According to PBE0, a complex of a substitutional Be impurity at the Al site and a substitutional C impurity at the N site in 2H-AlN (remark: Be_Al–C_N(+4) may not be converged) has a (4+/0) transition level above the valence band of 1.42 eV.
According to r²SCAN shifted to the HSE06 gap, IrO6TiY (C2/c) has a calculated onset–gap separation (E_onset − E_gap) of 0.12 eV, a photon energy at which the direct absorption coefficient reaches 10 μm⁻¹ of 1.72 eV and a η_max of an ideal 0.5 μm thick solar cell (direct transitions only) of 25.3 %.
According to r²SCAN+rVV10, OS3V2 (Pm) has a V/N of 15.5 A^3/atom.
According to PBEsol+DMFT, the (100) surface of LaNi2SnP (P4/nmm) (4.3 Å film) has a largest screened d-shell local moment in the paramagnetic phase of 0.098 μ_B, a largest instantaneous d-shell magnetic moment of 1.024 μ_B and an effective mass enhancement of 1.224.